Simulation summary

Calculations on V2P4S13 (P-1) with r2SCAN+rVV10 and HSE06 yield an electronic dielectric constant of 4.94, an ionic permittivity of 1.89, a refraction index of 2.22, a birefringence δ of 0.457, a sub-gap reflectivity R of 0.144 and an α_e of 60.0 Å³ per formula unit.
Calculations on scheelite-type AgTcO4 (I41/a) with r2SCAN meta-GGA yield an electronic dielectric constant of 5.11, an ionic permittivity of 3.88, a refraction index of 2.26, a birefringence δ of 0.047, a sub-gap reflectivity R of 0.149 and an α_e of 11.2 Å³ per formula unit.
With r2SCAN meta-GGA, we obtain for Y3PO3 (C2/m) an electronic dielectric constant of 6.32, an ionic permittivity of 18.8, a refraction index of 2.51, a birefringence δ of 0.453, a sub-gap reflectivity R of 0.186 and an α_e of 18.3 Å³ per formula unit.
With HSE06 hybrid DFT, we obtain for Ta9VO25 (I-4) an electronic dielectric constant of 4.38, a refraction index of 2.09, a birefringence δ of 0.085, a sub-gap reflectivity R of 0.125 and an α_e of 60.0 Å³ per formula unit.